{"formula": "NbVNi4 intermetallic", "sg": "Cmmm, No. 65", "xc": "PET-OMat-S (machine-learned potential)", "mean atomic volume [Å³ per atom]": 12}
{"formula": "R-3 CaPdF6 (11-20)/Pm-3m BaSnO3 (100) interface", "xc": "r²SCAN+rVV10", "ideal work of separation [J/m²]": 0.856, "minimum atom–atom distance between film and substrate [Å]": 1.99, "interface dipole potential [eV]": 1.46}
{"formula": "Y4ZnIn intermetallic", "sg": "P4/mmm, No. 123", "xc": "r2SCAN meta-GGA", "unscreened free-carrier plasma energy ħω_p [eV]": 2.68, "lowest of the three principal unscreened plasma energies [eV]": 1.12, "energy of the lowest plasmon mode [eV]": 12.50, "absorptance averaged over the solar spectrum in the opaque limit [%]": 46, "daylight transmittance of a 10 nm film [%]": 30, "width of the photon-energy range with hyperbolic dispersion [eV]": 0.00}
{"formula": "HfTaN2", "sg": "P-3m1", "case": "Zr substituting for Hf, 1 in 9", "xc": "r2SCAN meta-GGA", "a-axis lattice constant [Å]": 3.003, "c [Å]": 5.826, "⟨dNN⟩ (dopant site, 6-fold coordination) [Å]": 2.344, "volume change per atom [%]": 0.270}
{"formula": "MoMn2Al intermetallic", "sg": "Fm-3m, No. 225", "xc": "DFT (PBEsol)", "mean atomic volume [Å³ per atom]": 12}
{"formula": "Ni8InSn2 intermetallic", "sg": "Immm, No. 71", "xc": "r2SCAN meta-GGA", "principal component of the electric field gradient at the indium site [×10²¹ V/m²]": -3.64, "asymmetry parameter of the electric field gradient at In": 0.42, "magnitude of CQ(In) [MHz]": 67.9, "highest ν_NQR(In) [MHz]": 11.2, "principal component of the electric field gradient at the tin site [×10²¹ V/m²]": -8.87, "asymmetry parameter of the electric field gradient at Sn": 0.18}
{"formula": "PdO2F", "sg": "C222_1, No. 20", "case": "(010) in-plane biaxial strain of -1.5%", "xc": "DFT (PBEsol)", "mean atomic volume [Å³ per atom]": 11}
{"formula": "EuAgTiO4 (europium silver titanium oxide)", "sg": "Pbcm, No. 57", "xc": "r2SCAN meta-GGA", "DOS at the Fermi level [per eV per atom]": 0.044}
{"formula": "In2AlGaB2As6", "sg": "P1", "xc": "r2SCAN meta-GGA", "softest optical mode frequency at q = 0 (negative if unstable) [cm⁻¹]": 63.24}
{"formula": "NaAuBaSe2", "sg": "P2/c", "xc": "r2SCAN meta-GGA", "enthalpy of formation [eV atom⁻¹]": -1.4}
{"formula": "CaSc2S4", "sg": "Pnma", "case": "Cl on S's site, site 4c at 0.47 0.25 0.28, in the growth that favours it most", "xc": "r²SCAN with HSE06 band edges", "formation energy with the Fermi level at midgap [eV]": -0.28}
{"formula": "Rb2KPdCl5F", "sg": "Cm, No. 8", "xc": "vdW-DF2", "enthalpy of formation [eV atom⁻¹]": -1.8}
{"formula": "V5Se4S4", "sg": "C2/m, No. 12", "xc": "r2SCAN meta-GGA", "distance to the convex hull [meV per atom]": 8, "cohesive energy [eV atom⁻¹]": 4.57, "mass per unit volume [g cm⁻³]": 4.77}
{"formula": "KAuNpSe3 (potassium gold neptunium selenide)", "sg": "Cmcm, No. 63", "xc": "r²SCAN+rVV10", "Js [T]": 0.22}
{"formula": "FeCo2Pt6 intermetallic", "sg": "C2/m, No. 12", "xc": "r2SCAN meta-GGA", "magnetization M [μB/atom]": 1.0}
{"formula": "Sr2Sc2(B2O5)(BO3)2", "sg": "P-1, No. 2", "case": "p-type transport", "xc": "r²SCAN + SOC", "Seebeck coefficient S at T = 900 K and doping concentration 1e+18 cm⁻³ [μV/K]": 790, "Seebeck coefficient S at T = 900 K and doping concentration 1e+19 cm⁻³ [μV/K]": 592, "Seebeck coefficient S at T = 900 K and doping concentration 1e+20 cm⁻³ [μV/K]": 394, "Seebeck coefficient S at T = 900 K and doping concentration 1e+21 cm⁻³ [μV/K]": 198}
{"formula": "Cs2Na2IrO4 (cesium sodium iridium oxide)", "sg": "C2/m, No. 12", "xc": "r2SCAN meta-GGA", "average second-order on-site IFC of Cs atoms [N/m]": 47, "average second-order on-site IFC of Na atoms [N/m]": 56, "average second-order on-site IFC of Ir atoms [N/m]": 500, "average second-order on-site IFC of O atoms [N/m]": 164}
{"formula": "Na2Pa2O5Cl2", "sg": "I4/mmm", "xc": "r²SCAN + SOC", "valence-band spin splitting [meV]": 0.00, "linear-in-k valence-band spin-splitting parameter [eV Å]": 0.00, "spin splitting of the conduction band [meV]": 0.00, "conduction band spin splitting parameter αc [eV Å]": 0.00}
{"formula": "SrPd2Ge2 (strontium palladium germanide)", "sg": "I4/mmm, No. 139", "xc": "r²SCAN+DMFT at 600 K with a fixed double counting", "magnetic-ion share of the DMFT DOS at the gap edge where that share is smaller (0 if gapless or if a wide band sets the gap) [%]": 0.00}
{"formula": "Sr2TaO4 (strontium tantalum oxide)", "sg": "I4/mmm, No. 139", "xc": "r2SCAN meta-GGA", "mass per unit volume [g cm⁻³]": 6.84, "formation energy with respect to competing phases [meV per atom]": 88, "cohesive energy [eV atom⁻¹]": 6.32, "DOS at EF [per eV per atom]": 0.26}
{"formula": "Th5GeSe4", "sg": "Immm, No. 71", "xc": "r²SCAN+rVV10", "principal component of the electric field gradient at the germanium site [×10²¹ V/m²]": 2.37, "asymmetry parameter of the electric field gradient at Ge": 0.33, "magnitude of CQ(Ge) [MHz]": 11.2, "highest ν_NQR(Ge) [MHz]": 1.86}
{"formula": "ordered Hf0.5Zr0.5O2", "sg": "Pc, No. 7", "case": "lanthanum atom occupying a hafnium lattice site adjacent to a magnesium atom occupying a hafnium lattice site, ordered alloy", "xc": "PBE0", "ε(0/1-) − Ev [eV]": 1.30, "ε(1-/3-) − Ev [eV]": 2.10}
{"formula": "C12H36Cl12O6S6Tc3", "sg": "P-1, No. 2", "case": "at 3 GPa", "xc": "DFT-LDA", "remark": "doubtful", "hole effective mass (harmonic mean over directions) [m_0]": 5.392}
{"formula": "YFe2B2 (yttrium iron boride)", "sg": "I4/mmm, No. 139", "case": "neutral vacant yttrium site, Y-rich regime", "xc": "r2SCAN meta-GGA", "defect formation energy without geometry optimisation [eV]": 4.90, "variation of the total magnetic moment [μB]": 0.9}